Computed values

1. orthorhombic AlGaCa2O5 in Ima2, #46: DFT (r2SCAN) rms displacement along one axis at 0 K (Ca) 0.046 Å, rms displacement along one axis at 0 K (Ga) 0.037 Å, rms displacement along one axis at 0 K (Al) 0.046 Å, rms displacement along one axis at 0 K (O) 0.055 Å
2. tetragonal AlPtO4 in I41md, #109: DFT (r2SCAN) rms displacement along one axis at 0 K (Pt) 0.023 Å, rms displacement along one axis at 0 K (Al) 0.043 Å, rms displacement along one axis at 0 K (O) 0.049 Å
3. monoclinic SnSc2Te4 in C2/m, #12: r2SCAN+rVV10 rms displacement along one axis at 0 K (Sc) 0.051 Å, rms displacement along one axis at 0 K (Sn) 0.048 Å, rms displacement along one axis at 0 K (Te) 0.041 Å
4. tetragonal AlSr2O4 in I4/mmm, #139: DFT (r2SCAN) rms displacement along one axis at 0 K (Sr) 0.039 Å, rms displacement along one axis at 0 K (Al) 0.045 Å, rms displacement along one axis at 0 K (O) 0.058 Å
5. tetragonal Mn5Si2 in P41212, #92: DFT (r2SCAN) rms displacement along one axis at 0 K (Mn) 0.042 Å, rms displacement along one axis at 0 K (Si) 0.050 Å
6. orthorhombic CdCaBaSb2 in Cmc21, #36: r2SCAN+rVV10 rms displacement along one axis at 0 K (Ba) 0.042 Å, rms displacement along one axis at 0 K (Ca) 0.054 Å, rms displacement along one axis at 0 K (Cd) 0.044 Å, rms displacement along one axis at 0 K (Sb) 0.040 Å
7. rhombohedral Ti2MnMgO6 in R3, #146: r2SCAN+U rms displacement along one axis at 0 K (Mg) 0.050 Å, rms displacement along one axis at 0 K (Mn) 0.043 Å, rms displacement along one axis at 0 K (Ti) 0.038 Å, rms displacement along one axis at 0 K (O) 0.053 Å
8. monoclinic NbGaO4 in C2/m, #12: DFT (r2SCAN) rms displacement along one axis at 0 K (Ga) 0.036 Å, rms displacement along one axis at 0 K (Nb) 0.031 Å, rms displacement along one axis at 0 K (O) 0.056 Å
9. monoclinic Sr3SeO6 in P21/c, #14: DFT (r2SCAN) rms displacement along one axis at 0 K (Sr) 0.041 Å, rms displacement along one axis at 0 K (Se) 0.032 Å, rms displacement along one axis at 0 K (O) 0.061 Å
10. monoclinic Ag(C4H4N2)(NO2) in C2/c, #15: r2SCAN+rVV10 rms displacement along one axis at 0 K (Ag) 0.053 Å, rms displacement along one axis at 0 K (C) 0.069 Å, rms displacement along one axis at 0 K (O) 0.089 Å, rms displacement along one axis at 0 K (N) 0.072 Å, rms displacement along one axis at 0 K (H) 0.138 Å
11. tetragonal Sc5GeTe4 in I4/m, #87: DFT (r2SCAN) rms displacement along one axis at 0 K (Sc) 0.051 Å, rms displacement along one axis at 0 K (Ge) 0.043 Å, rms displacement along one axis at 0 K (Te) 0.038 Å
12. monoclinic BiYO3 in C2/c, #15: DFT (r2SCAN) rms displacement along one axis at 0 K (Y) 0.036 Å, rms displacement along one axis at 0 K (Bi) 0.033 Å, rms displacement along one axis at 0 K (O) 0.062 Å